Computed values

tetragonal Ir₄Nb₅Pt [#123] by DFT-r2SCAN => Nb 4d projected DOS at the Fermi level (states/eV per Nb atom) 0.93, Ir 5d projected DOS at the Fermi level (states/eV per Ir atom) 0.39, Pt 5d projected DOS at the Fermi level (states/eV per Pt atom) 0.22